{"formula": "AuSb2 (gold antimonide)", "sg": "Pnnm, no. 58", "xc": "r2SCAN+rVV10", "volume-specific absorption cross-section σ_abs/V of a small sphere in H₂O (400–700 nm) [μm²/μm³]": 12, "volume-specific absorption cross-section σ_abs/V of a small sphere in H₂O (700–1350 nm) [μm²/μm³]": 4.0}
{"formula": "Rb3BiV2O8 (rubidium bismuth vanadium oxide)", "sg": "P-3m1, no. 164", "xc": "r2SCAN", "electron band mass [m_0]": 4.00}
{"formula": "intermetallic BaMgRhAl2", "sg": "P4/mmm, no. 123", "xc": "r2SCAN", "N_5d(E_F) of Ba in states/(eV·Ba atom)": 0.84, "N_4d(E_F) of Rh in states/(eV·Rh atom)": 0.30, "N_3p(E_F) of Al in states/(eV·Al atom)": 0.24}
{"formula": "GeVO4", "sg": "I4_1md, no. 109", "xc": "r2SCAN+U shifted to the HSE06 gap", "refractive index for 589 nm light polarised normal to the c axis": 2.41, "index of refraction for c-polarized light (589 nm)": 2.47}
{"formula": "Ca2NBr", "sg": "R-3m", "xc": "r2SCAN+rVV10", "modulus of rigidity [GPa]": 42, "E [GPa]": 104}
{"formula": "Sc4GaC2As", "sg": "P-6m2, no. 187", "xc": "r2SCAN", "ω_p [eV]": 4.65, "Fermi velocity v_F (rms) [×10⁵ m/s]": 8.22, "interconnect figure of merit ρλ [×10⁻¹⁶ Ω m²]": 20.4, "ω_p,min [eV]": 0.18, "plasma frequency along the direction where it is highest [eV]": 5.69, "ρλ product along the best axis [×10⁻¹⁶ Ω m²]": 13.6}
{"formula": "BeSnAsP", "sg": "I2_12_12_1, no. 24", "xc": "r2SCAN", "root-mean-square displacement of Be along one axis at 0 K [Å]": 0.068, "root-mean-square displacement of Sn along one axis at 0 K [Å]": 0.037, "root-mean-square displacement of As along one axis at 0 K [Å]": 0.040, "root-mean-square displacement of P along one axis at 0 K [Å]": 0.048}
{"formula": "BP(111)A [F-43m] on InGaN2(010) [Pmc2_1] [wurtzite (10-10)], coincidence cell 2", "xc": "r2SCAN+rVV10", "work of separation W_sep [J/m^2]": 3.23, "shortest interatomic distance across the interface [Å]": 1.54, "interfacial dipole [eV]": 0.387}